DFT results

IrLaS3 (Pnma) by DFT (r2SCAN) => net spin moment 0.00 Bohr magnetons per atom
GaAl2YN4 (Pm) by MVS => CBM effective mass 0.28 mₑ
Ti2CrBa3O9 (C2/m) by r²SCAN with spin–orbit coupling => Cr orbital moment for magnetization along [102] -0.036 μB
FeRuHfSc (F-43m) by hybrid DFT (HSE06) => DOS within ~0.2 eV of EF 0.411 states/eV per atom, average Fermi velocity 6.821 10⁵ m/s, isotropic shear modulus μ (Hill approximation) 97.95 GPa, VRH-averaged elastic modulus E 245.8 GPa, elastic stiffness constant C11 332.8 GPa, elastic stiffness constant C12 84.13 GPa
byströmite (MgSb2O6) by DFT (r2SCAN) => electron effective mass in the ab plane 0.33 mₑ, electron effective mass along c 0.29 mₑ
AlNiAg2F7 weberite by hybrid DFT (HSE06) => electronic part of the relative permittivity (εel) 2.42, real part of the refractive index 1.55, birefringence 0.010, sub-gap reflectivity R 0.047, electronic polarizability 10.5 Å³ per formula unit
orthorhombic bismuth metasilicate (100)/tetragonal K2HgO2(001) interface by r²SCAN+rVV10 with HSE06 band edges => valence band offset Ev(Bi2SiO5) − Ev(K2HgO2) -2.81 eV
CdO (R3m), at 300 K by DFT (r2SCAN) => phononic part of the thermal conductivity 11 W m-1 K-1, lattice thermal conductivity κ_pure of isotopically pure material 12 W m-1 K-1, κL at 100 nm grain size 7.8 W m-1 K-1, lattice component of thermal diffusivity 5.2 mm²/s, isochoric volumetric heat capacity 2.17 MJ/(m³ K), mode-heat-capacity-weighted average anharmonic linewidth as a percentage of frequency 1.2